compound  space group  theory  result
tetragonal ordered Ti0.5Zr0.5N  P4/mmm  AM05  volume of the conventional unit cell 42.69 Å³; number of atoms in the cell 4
rhombohedral TlKO2  R-3m  HSE06  volume of the unit cell (hexagonal axes, Z = 3) 187.4 Å³
rhombohedral AlIn3Cd2O8  R-3m  MACE-MPA-0 (machine-learned potential)  volume of the unit cell (hexagonal axes, 42 atoms) 566.5 Å³
Sc3O  P6322  SevenNet-0 (machine-learned potential)  cell volume V (Z = 2) 140.0 Å³
hexagonal Zn3Pd2Hf3  P-62m  r²SCAN  cell volume V (8 atoms) 142.4 Å³; volume per atom 17.80 Å³
tetragonal Ga2AgHf  P4/mmm  r²SCAN  unit cell volume (4 atoms) 68.64 Å³
beta-TaNO  -  optB86b-vdW  cell volume 129.1 Å³; number of formula units Z 4
KCuS  Cmcm  r²SCAN  conventional cell volume 369.5 Å³; number of formula units Z 4
monoclinic Ca2Fe2O5 (dicalcium ferrite)  C2/c  r²SCAN+U  volume of the conventional unit cell 431.3 Å³; number of atoms in the cell 36; volume per atom 11.98 Å³
BaRh2B2  I4/mmm  LDA  cell volume V (10 atoms) 165.9 Å³; volume per atom 16.59 Å³
orthorhombic ZnCdO2  Cmc21  HSE06  cell volume 207.7 Å³; number of formula units Z 4
tetragonal MnHf2  I4/mcm  r²SCAN+rVV10  unit-cell volume 227.4 Å³; number of atoms in the cell 12
monoclinic TcMoLaBaO6  Pc  r²SCAN+U  volume of the conventional unit cell 266.6 Å³; number of formula units Z 2
trigonal Ca2BaBr6  P-31m  HSE06  volume of the conventional unit cell 337.1 Å³; number of atoms in the cell 9
cubic AgVO3 (silver vanadium trioxide)  Fd-3m  PBE  unit cell volume (Z = 16) 991.1 Å³
tetragonal AgNi3Ti8  P4/mmm  r²SCAN  unit cell volume 181.6 Å³; number of formula units Z 1
cubic ZnCd3O4  P-43m  PBEsol+D3(BJ)  cell volume V 116.7 Å³; number of formula units Z 1
RhPtCu6  P-6m2  PET-OMat-S (machine-learned potential)  conventional cell volume 101.5 Å³; number of formula units Z 1
rhombohedral Fe5NaO8  R-3m  PBE+U  cell volume (hexagonal axes, Z = 3) 467.5 Å³
tetragonal NiCsF4  P4/mmm  r²SCAN+U  unit cell volume 93.42 Å³; number of atoms in the cell 6; volume per atom 15.57 Å³
cubic GaHf3C  Pm-3m  PBEsol  cell volume (5 atoms) 85.17 Å³; volume per atom 17.03 Å³
SrO3  Aea2  r²SCAN+D4  unit-cell volume 225.8 Å³; number of atoms in the cell 16
hexagonal AgO (argentic oxide)  P63/mmc  PBE  unit-cell volume 111.3 Å³; number of formula units Z 4; volume per atom 13.91 Å³
tetragonal CuAuSb  P4/nmm  PBEsol  conventional cell volume (Z = 2) 110.8 Å³
K2AgTaS4  Fddd  HSEsol  volume of the unit cell 1753 Å³; number of formula units Z 8; volume per atom 27.39 Å³
trigonal RhNaTe2  P-3m1  PBEsol  volume of the conventional unit cell 99.08 Å³; number of formula units Z 1
monoclinic MnCaSi2O6  C2/c  HSE06  cell volume V 466.8 Å³; number of atoms in the cell 40; volume per atom 11.67 Å³
BaNiHfO4  I4mm  PBEsol  unit cell volume 180.6 Å³; number of formula units Z 2; volume per atom 12.90 Å³
orthorhombic FeSc3C4  Immm  r²SCAN  cell volume V (Z = 2) 178.9 Å³
monoclinic ordered Ga0.5Al0.5Sb  Cm  PBE  unit cell volume (8 atoms) 191.2 Å³; volume per atom 23.90 Å³
rhombohedral PrTlS2  R-3m  r²SCAN+rVV10  cell volume V (hexagonal axes, 12 atoms) 337.3 Å³
orthorhombic In2B4N3As3  Amm2  r²SCAN+D3(BJ)  unit cell volume 384.1 Å³; number of formula units Z 2